Q: What does DFT-HSE06 give for YVO3 (space group Pnma)?
A: The magnetization M is 0.40 μB/atom.

Q: What does r²SCAN+rVV10 with independent particles and G0W0's gap, where absorption reaches 1 per μm give for PbZrO3 (space group R3c) (gap: G0W0, wavelength: 589, thickness: 500)?
A: The optical absorption edge taken at α = 1 μm⁻¹ is 4.47 eV.

Task: estimate the DFT-PBEsol result for CoPdSn$_{6}$ (space group R$\bar{3}$, #148).
Answer: formation enthalpy -0.11 eV/atom

Task: estimate the DFT-r2SCAN result for a C$_{i}$ center in ordered Ga$_{0.5}$Al$_{1.5}$O$_{3}$ (space group R$\bar{3}$, #148).
Answer: interstitial carbon binding energy -8.15 eV, volume occupied by a single inserted C atom 18.3 Å³ and C-induced change in net cell magnetic moment (one atom added) 0.00 Bohr magnetons

Q: What does r²SCAN+rVV10 give for KAg2Br3 (space group Pmmn)?
A: The energy above the convex hull is 33 meV atom⁻¹, the energy of cohesion is 2.87 eV/atom and the density ρ is 4.88 g/cm3.

Q: What does DFT-r2SCAN give for K$_{3}$Ca$_{2}$BiO$_{6}$ (space group C2/m, #12)?
A: The electron effective mass m* is 0.64 m_0.

Task: estimate the G0W0 from r²SCAN result for rock-salt cobalt monoxide (geometry: r2SCAN+U) (remark: by VASP).
Answer: calculated band gap 2.17 eV

Task: estimate the r²SCAN+U result for BiFeSc2O6 (space group R3).
Answer: Bader volume averaged over Bi sites 17.4 Å³, Bader volume averaged over Fe sites 8.3 Å³, Bader volume averaged over Sc sites 8.4 Å³ and Bader volume averaged over O sites 13.4 Å³

Task: estimate the DFT-r2SCAN result for the (111) surface of Heusler YAu2In (space group Fm-3m) (ending in In over Au and, on the other side, ending in Au over Y).
Answer: γ$_{avg}$ 1.07 J/m^2 and isotropic part of the mean tensile surface stress 1.5 N/m

Q: What does DFT-r2SCAN give for Hf3Zr2Sn (space group Cmmm)?
A: The Bader volume averaged over Hf sites is 21.7 Å³, the Bader volume averaged over Zr sites is 19.5 Å³ and the Bader volume averaged over Sn sites is 29.6 Å³.

Task: estimate the HSE12 result for BaMg$_{4}$Sn$_{2}$Si (space group P4/mmm, #123).
Answer: lowest zone-center optical phonon frequency (negative if imaginary) 55.57 1/cm

Q: What does r²SCAN with HSE06 band edges give for a Sb$_{Se}$ center in bytízite (Cu$_{3}$SbSe$_{3}$) (4c lattice site at (0.01, 0.25, 0.36) in reduced coordinates)?
A: The number of singly occupied orbitals in the 0 charge state is 1 and the number of singly occupied orbitals in the -1 charge state is 0.00.